[r2SCAN + spin-orbit coupling] OSb₂Te₂ in #12, electron transport (remark: The undoped crystal's own electrons and holes change the coefficient by 10 μV/K or more up to 10¹⁹ per cm³ at 300 K, up to 10²⁰ at 600 K and up to 10²⁰ at 900 K, and the second set's often at heavier doping and lower temperature too. Those values hang on the gap, and on giving electrons and holes the same relaxation time. r2SCAN usually makes a gap too narrow. HSE06 gives these bands a gap of 0.35 eV): S (300 K, doping 1e+18 cm⁻³) = -248 uV/K, S (300 K, doping 1e+19 cm⁻³) = -306 uV/K, S (300 K, doping 1e+20 cm⁻³) = -130 uV/K, S (300 K, doping 1e+21 cm⁻³) = -12 uV/K
[r2SCAN+rVV10] Ca₃SeTe₂ in #71: Ca rms displacement from equilibrium along a, ⟨u_a²⟩^(1/2), at 298 K = 0.104 angstrom, rms displacement u_rms of Ca along [010] at T = 298 K = 0.109 angstrom, u_rms of Ca along c at 298 K = 0.104 angstrom, Te rms displacement from equilibrium along a, ⟨u_a²⟩^(1/2), at 298 K = 0.097 angstrom, rms displacement u_rms of Te along [010] at T = 298 K = 0.094 angstrom, u_rms of Te along c at 298 K = 0.095 angstrom
[DFT-r2SCAN] TaCrZn in R-3m: g(E_F) = 0.58 per eV per atom
[DFT-r2SCAN] cubic double perovskite barium yttrium ruthenium oxide: E above hull = 0.0 meV/atom, cohesive energy = 5.91 eV per atom, mass density = 6.39 g cm⁻³
[r2SCAN+rVV10] BaIr in #166: logarithmic derivative of the magnetic moment with respect to volume = -0.51, bulk modulus under hydrostatic loading = 19.6 GPa
[DFT-r2SCAN] BaCuIn₂ in #63: plasma frequency = 3.92 eV, rms band velocity at the Fermi level = 6.01 ×10⁵ m/s, interconnect figure of merit ρλ = 20.5 ×10⁻¹⁶ Ω m², plasma frequency along the direction where it is lowest = 3.48 eV, maximum plasma frequency = 4.34 eV, ρλ product along the best axis = 16.8 ×10⁻¹⁶ Ω m²
[r2SCAN+rVV10] BiCe₂SbSe₂ in #115: volume = 27.8 Å³ per atom
[DFT-r2SCAN] Cr₂NbW in #225: elastic tensor component C44 = 75.51 GPa, ν_H = 0.327, longitudinal sound speed in the polycrystalline material = 5.947 km s⁻¹, polycrystalline transverse sound velocity = 3.018 km s⁻¹, θ_D from elastic constants = 416.9 K
[DFT-r2SCAN] N₄RuZr₆ in #63: 4d orbital population per Zr atom (occupied states) = 2.6, band center ε_4d − E_F of occupied Zr states = -3.17 eV, 4d orbital population per Ru atom (occupied states) = 7.3, band center ε_4d − E_F of occupied Ru states = -2.58 eV, 2p orbital population per N atom (occupied states) = 4.1, band center ε_2p − E_F of occupied N states = -5.10 eV
[r2SCAN, of the electrons alone, at long wavelengths] B₂Ba₃FLiNb₂O₁₁ in #38: double refraction = 0.120, refractive index = 1.939
[DFT-HSE06] CaP₂ in #33: calculated E_g = 1.76 eV
[r2SCAN with HSE06 band edges] CdMgO₂ in #166, Mg interstitial, at the chemical potential limit most favorable to the defect (remark: further charges may be stable): formation energy with the Fermi level at midgap = 3.91 eV
[BEEF-vdW] AlF₆Na₂ in #164, 15 GPa: volume = 9.8 Å³ per atom
[r2SCAN+rVV10] P6₃/m Si₃N₄(0001) on a Fm3̄m CaF₂(111) substrate: work per unit area to separate the interface into two free surfaces = 1.99 J m⁻², shortest interatomic distance across the interface = 1.70 angstrom, dipole potential step across the interface = 2.20 eV
[DFT-r2SCAN] scheelite-type ScVO4 in I41/a, at 300 K: median mean free path of heat-carrying phonons = 7.6 nm, median group velocity v_g of the heat carriers = 3.5 km s⁻¹, median heat-carrier lifetime = 2.0 ps
[DFT-r2SCAN] As₆Ba₂O₁₁ in #2: 5p orbital population per Ba atom (occupied states) = 5.9, centroid of the occupied Ba 5p PDOS (E_VBM = 0) = -10.84 eV, 4s orbital population per As atom (occupied states) = 1.3, centroid of the occupied As 4s PDOS (E_VBM = 0) = -7.00 eV, 4p orbital population per As atom (occupied states) = 1.8, centroid of the occupied As 4p PDOS (E_VBM = 0) = -3.86 eV
[DFT-HSE06] Cd4ZnSe2Te3 in R3m: calculated smallest direct gap = 0.958 eV, hole eff. mass (directional harmonic avg.) = 0.263 m_0
[r2SCAN with HSE06 band edges] Ta₃Zr on an a-SiO₂ substrate (remark: a learned potential made the glass; doubtful): φ_Bp = 5.547 eV
[DFT-r2SCAN] LaAsP4 in P21/m, at 600 K: cutoff frequency for 50% of the phonon heat transport in 100 nm grains = 59 1/cm, cutoff frequency for 90% of the phonon heat transport in 100 nm grains = 134 1/cm
[DFT-HSE06] Bi6Ti3TeO18 in P1, Ti vacancy, site 1a at 0.36 0.04 0.78: trap level E_t − E_v (2−/4−) = 1.56 eV, trap depth E_c − E_t (2−/4−) = 2.18 eV
[r2SCAN+rVV10] P4̄m2 InGaSb₂(100) [zincblende (110)] on an I4̄2d AgInTe₂(110) substrate: reversible work per unit area to separate the interface into two free surfaces = 0.96 J m⁻², shortest interatomic distance across the interface = 2.67 angstrom, potential energy step across the interfacial dipole layer = -0.13 eV
[r2SCAN+U] CrMoO4 in Cmmm: m*_DOS (electrons) = 1.2 m_0, conduction band effective density of states N_c at 300 K = 3.3e+19 per cm³, ΔE to next CB (same spin) = 1.92 eV, energy separation to the opposite-spin conduction band minimum = 1.23 eV, hole mass = 2.0 m_0, density of states effective mass of holes = 1.3 m_0
[r2SCAN+rVV10] InLa₅Se₈ in #82: splitting of the top two valence bands = 1.25 eV
[DFT-r2SCAN] Au₂Cu₉Zn in #123: bulk resistivity times mean free path along the axis where the product is largest = 8.52 ×10⁻¹⁶ Ω m²